Computed values

With r2SCAN+rVV10, we obtain for Rb₂SeI₂Cl₄ [I4/m] a total spin moment of 0.00 μB/formula unit. Calculations on Pt2PdFe9 [P4/mmm] with r2SCAN (remark: another spin order may be lower) yield a magnetic moment of 27.15 μB/formula unit. Calculations on RhPtSb₂ [P3̄m1] with OFR2 yield a magnetic moment per formula unit of 0.00 μB. With r2SCAN+rVV10, we obtain for Zn3S2F2 [C2/c] a total magnetic moment of 0.00 μB/formula unit. Calculations on PrNi₅ [P6/mmm] with revTPSS (remark: 4f moments left out) yield a magnetic moment of 1.57 μB/formula unit. With r2SCAN+U, we obtain for CaMnSnO₄ [Imma] a total spin moment per formula unit of 0.00 μB. With r2SCANh, we obtain for CdBe₇Ge₇SiN₁₆ [P1] a total magnetic moment per formula unit of 0.00 μB. With r2SCAN+rVV10, we obtain for LaNi₄B [P6/mmm] a net magnetic moment of 0.00 μB per formula unit. Calculations on Zr₆O₂N [Pnnm] with r2SCAN yield a net moment per formula unit of 0.00 μB. Calculations on CsMn₂Sb₂ [I4/mmm] with PBEsol yield a M_tot per f.u. of 0.00 μB. With r2SCAN+rVV10, we obtain for spinel CuCr₂Te₄ a net magnetisation of 5.5 μB per formula unit. Calculations on Sc6TeO12 [R-3] with r2SCAN yield a net magnetisation of 0.00 μB per formula unit. Calculations on Ac₂CrAlO₆ [P4/mmm] with M05-2X (remark: not the ground state) yield a M_tot per f.u. of 3.0 μB. With r2SCAN+rVV10, we obtain for Th₂COF₂ [P4̄m2] a magnetic moment per formula unit of 0.00 μB. With r2SCAN+rVV10, we obtain for Cd₃BeTe₄ [P4̄3m] a magnetic moment of 0.00 μB per formula unit. Calculations on FeGa [P6/mmm] with PBEsol (remark: other calculations of this phase find no net moment) yield a M_tot per f.u. of 1.70 μB. With PBEsol, we obtain for Fe3Co3Cd2C2 [P4mm] (remark: another spin order may be lower) a total magnetic moment of 5.35 μB/formula unit. With r2SCAN+rVV10, we obtain for RbTaWO₆ [Imma] a net magnetic moment of 0.00 μB/formula unit. With r2SCAN, we obtain for Ti4PtBi2 [I4/mcm] a magnetic moment per formula unit of 4.00 μB. Calculations on Y2CrCo2Al [C2/m] with PBEsol (remark: another spin order may be lower) yield a net moment per formula unit of 2.09 μB. Calculations on Cr₂GeO₅ [C2/c] with r2SCAN+U yield a net moment per formula unit of 0.00 μB. With r2SCAN, we obtain for LaMgZn₂ [Cmcm] a magnetic moment of 0.47 μB/formula unit. Calculations on dicobalt silicide [P6̄2m] with LDA yield a magnetic moment per formula unit of 1.36 μB. Calculations on MnRh2Al [Fm-3m] with r2SCAN+rVV10 (remark: other calculations of this phase find no net moment) yield a total spin moment per formula unit of 4.32 μB. With PBEsol+U, we obtain for PrMn₂Ge₂ [I4/mmm] (remark: other calculations of this phase find no net moment) a magnetic moment of 5.94 μB/formula unit. With r2SCAN, we obtain for Nb₄VS₈ [P6₃/mmc] (remark: the magnetic order is undecided) a total magnetic moment of 1.85 μB/formula unit. With r2SCAN, we obtain for Ni₂Th₁₃O₂₄ [P4/mmm] a magnetic moment per formula unit of 0.00 μB. Calculations on L12 CrPd₃ [Pm3̄m] with r2SCAN yield a total spin moment of 0.00 μB/formula unit. Calculations on Sr₂MnReO₆ [Fm3̄m] with PBEsol (remark: doubtful) yield a total magnetic moment of 1.48 μB/formula unit. With r2SCAN, we obtain for MnCoB2 [Pmc21] a net moment per formula unit of 2.31 μB. With r2SCAN, we obtain for TbO(NO3) [Aem2] (remark: 4f moments left out) a magnetic moment of 0.00 μB/formula unit. Calculations on RhPtGa [Pnma] with r2SCAN yield a magnetic moment of 0.00 μB/formula unit.